Simulation summary

Compound; Theory; Shortest distance across [Å]; Interface dipole [eV]
Pmmn Ag3Sn(100) on Pbcn CaNb2O6(100); r²SCAN+rVV10; 2.36; 3.22